Simulation summary

Compound, Symmetry, System, Method, Remark, Result
Na2MnSi2O6, Pnnm, -, HSE06, -, theoretical band gap E_g 3.66 eV
Be2Si2As3P, C2, -, r2SCAN, -, phonon frequency ω of the mode with the highest Raman intensity 254 1/cm; % of total integrated Raman intensity in the dominant peak 16; scattering efficiency of the strongest Raman-active phonon 1200 ×10⁻⁹ per cm per sr; total Raman scattering efficiency 7100 ×10⁻⁹ per cm per sr; mean optical dielectric constant 9.41
AgTi2(AsO4)3, R-3c, -, r2SCAN, -, As 4p orbital occupancy per atom 1.1; VBM-referenced center of mass of the occupied As 4p partial DOS -5.79 eV; O 2p orbital occupancy per atom 5.0; VBM-referenced center of mass of the occupied O 2p partial DOS -3.44 eV
Cs3ZnH5, I4/mcm, "H self-interstitial, in equilibrium with the phases into which the crystal would decompose", r2SCAN with HSE06 band edges, -, energy of formation for net charge +1 with the electron chemical potential at the VBM -0.67 eV; energy of formation for net charge 0 with the electron chemical potential at the VBM 1.98 eV; energy of formation for net charge -1 with the electron chemical potential at the VBM 4.03 eV
Pb6S2SeTe3, Pmmm, +1.5% biaxial strain in the (001) plane, PBEsol, -, V/N 30.8 Å³ per atom
K3PtH5, P4/mbm, electron transport, r2SCAN+SOC, -, 600 K Seebeck coefficient when doped to 1e+18 carriers per cubic centimeter -720 μV/K; 600 K Seebeck coefficient when doped to 1e+19 carriers per cubic centimeter -522 μV/K; 600 K Seebeck coefficient when doped to 1e+20 carriers per cubic centimeter -324 μV/K; 600 K Seebeck coefficient when doped to 1e+21 carriers per cubic centimeter -132 μV/K
Sc2MgIr, P4/mmm, -, r2SCAN, -, reflectivity at 450 nm 39 %; reflectivity at 550 nm 50 %; reflectivity at 633 nm 52 %; reflectivity at 650 nm 54 %
TiNiRhPt, Pmmm, -, r2SCAN, -, m(Ti) -0.14 μ_B; m(Ni) 0.59 μ_B; m(Rh) 0.25 μ_B; m(Pt) 0.13 μ_B
MnFeGe2, Cmmm, -, PET-OMat-S (machine-learned potential), -, energy per atom referenced to the P4/mmm-ordered phase with 67% unlike pairs 1.955 meV per atom
LaB4, P4/mbm, -, r2SCAN, -, K_0 173 GPa
MgBr2·9H2O, C2/c, -, r2SCAN+rVV10, -, first-neighbor distance r(O–H) 0.97 angstrom; first-neighbor distance r(Mg–O) 2.02 angstrom; first-neighbor distance r(H–Br) 2.27 angstrom
SrCaGa2N2, P4mm, "(001) surface, ending in Sr over N", r2SCAN, -, vacuum work function 1.17 eV
Ca7LaNi4Co4N8, Pmm2, "double counting: fixed, bands: r2scan, kelvin: 600", "r2SCAN+DMFT at 600 K with a fixed double counting, paramagnetic", -, DMFT gap in the paramagnetic phase 0.0 eV; largest long-lived local moment of the paramagnet along a single axis from dynamical mean-field theory 1.07 μ_B
Rb3Na3MgBr8, R-3m, -, r2SCAN+rVV10, -, formation energy per atom -1.83 eV per atom
MnNiIrAl, F-43m, -, r2SCAN+SOC, -, orbital moment μ_L of Mn for spins parallel to the a axis 0.027 μ_B; orbital moment μ_L of Ni for spins parallel to the a axis 0.022 μ_B; orbital moment μ_L of Ir for spins parallel to the a axis 0.013 μ_B
Ru3CuAl2, P3m1, -, PBEsol, -, density of electronic states g(E) within roughly 0.2 eV on either side of the Fermi level 0.892 states/eV per atom; shear modulus (VRH average) 65.93 GPa; E_Hill 177.7 GPa; single-crystal elastic constant C11 339.9 GPa; single-crystal elastic constant C12 128.6 GPa; single-crystal elastic constant C13 114.3 GPa
UBN, Cmcm, -, r2SCAN, -, magnitude of m_s(U) with SOC 1.32 μ_B
U4Os7B6, Im-3m, -, r2SCAN, -, magnetization M 0.16 μB per atom
K3RbCl4F4, Amm2, -, HSE06, -, mean interatomic distance between potassium and its 5 nearest neighbouring atoms 2.713 angstrom
BeZnSn2As4, I-42m, electron transport, r2SCAN+SOC, "The undoped crystal's own electrons and holes change the coefficient by 10 μV/K or more up to 10¹⁸ per cm³ at 600 K and up to 10¹⁹ at 900 K, and the second set's often at heavier doping and lower temperature too. Those values hang on the gap, and on giving electrons and holes the same relaxation time. r2SCAN usually makes a gap too narrow. HSE06 gives these bands a gap of 0.73 eV", "(PF/τ)_max (300 K, abs(S) ≥ 100 μV/K) 3.3 ×10¹⁰ W/(m K² s); (PF/τ)_max (600 K, abs(S) ≥ 100 μV/K) 12 ×10¹⁰ W/(m K² s); (PF/τ)_max (900 K, abs(S) ≥ 100 μV/K) 29 ×10¹⁰ W/(m K² s)"
Cu2RuO4, Imma, -, r2SCAN, -, ρ_calc 6.40 g/cm^3; decomposition energy (negative if stable) 69 meV per atom; cohesive energy E_c 4.52 eV per atom; N(E_F) 0.15 per eV per atom
ordered Zr0.5Hf0.5Ru, P4/mmm, -, PET-OMat-S (machine-learned potential), without LO-TO splitting, top zone-centre optical mode 242 1/cm
CaNi2P4, I4/mmm, -, r2SCAN, -, V/N 16.3 Å³ per atom
Ruddlesden–Popper Sr3Ti2O7, I4/mmm, V on Ti's site, r2SCAN with HSE06 band edges, -, 300 K emission peak width (FWHM) for capture of a VBM hole by the 0 charge state 0.63 eV